First-principles data

MgZr2Ir9 (P4/mmm, No. 123)
functional: r2SCAN
ΔH_f: -0.57 eV per atom

low quartz (silica), nearest-neighbor S_O–Li_i pair
functional: HSE06
remark: the host may rearrange around S_O–Li_i(0)
binding energy (positive if bound) for neutral defects: 0.06 eV

BaSrNb2O6 (P4/mmm)
functional: r2SCAN
unscreened intraband plasma energy: 4.73 eV
energy of the lowest-lying plasmon: 2.17 eV
transparency bandwidth above the plasmon resonance: 0.54 eV
localized surface plasmon resonance quality factor −ε_1/ε_2 at 633 nm: 4.2
percentage of solar radiation absorbed by an opaque slab: 36 %
daylight transmission at 10 nm thickness: 97 %

K4Ag3AuZr2S8 (C2, No. 5)
functional: PBE0-1/3
theoretical E_g^dir: 3.890 eV

SrPaBr6 (C2/c, No. 15)
functional: r2SCAN+rVV10
N_V (300 K): 2.7e+21 cm^-3
VB1–VB2 splitting in the spin channel of the VBM: 0.00 eV
absolute VBM↑–VBM↓ separation: 2.32 eV

Zn5In2Te6Se2 (Cm, No. 8)
functional: PBEsol
harmonic average of the effective mass of holes over crystal directions: 0.269 m_e
energy of mixing ΔE_mix (reference states: Zn5In2Se8 and Zn5In2Te8, both in space group I-4m2): 12.63 meV atom⁻¹

RbLuS2 (R-3m, No. 166)
functional: r2SCAN+rVV10
mean Bader charge on rubidium atoms: 0.79 e
mean Bader charge on lutetium atoms: 2.00 e
mean Bader charge on sulfur atoms: -1.40 e

BaSi4O9 (P-6c2), electrons
functional: r2SCAN + SOC
maximum S²σ/τ at 300 K: 3.4 ×10¹⁰ W/(m K² s)
maximum S²σ/τ at 600 K: 10 ×10¹⁰ W/(m K² s)
maximum S²σ/τ at 900 K: 21 ×10¹⁰ W/(m K² s)

Mg2Mn3O7 (P-1, No. 2)
functional: r2SCAN+U
conduction-band density-of-states effective mass: 1.3 m_e
effective conduction band density of states (300 K): 3.7e+19 cm^-3
spacing of the two lowest conduction bands in the spin channel of the CBM: 0.19 eV
effective mass of holes: 6.8 m_e
m*_DOS,h: 6.2 m_e
N_V (300 K): 3.9e+20 cm^-3

Sr2Cu6As5 (I4/mmm, No. 139)
functional: r2SCAN
ΔH_f: -0.46 eV per atom

AgTa2O6 (C2/m, No. 12)
functional: r2SCAN shifted to the HSE06 gap
n_∞: 2.44
high-frequency dielectric constant: 5.98
Δn (long-wavelength limit): 0.737
589 nm birefringence: 5.939
direct absorption edge (α = 1 μm⁻¹): 2.05 eV

Ca6Pd2Al (Immm, No. 71)
functional: r2SCAN
Fermi-level DOS projected onto Ca 3d orbitals (per eV per Ca atom): 0.44
Fermi-level DOS projected onto Pd 4d orbitals (per eV per Pd atom): 0.091
Fermi-level DOS projected onto Al 3p orbitals (per eV per Al atom): 0.76